Within r2SCAN+rVV10, triclinic C12H12CuN2O7S (P-1, #2) is found to have an energy above hull (E_hull) of 204 meV/atom, an energy of cohesion of 4.95 eV/atom and a density of 1.97 g/cm³.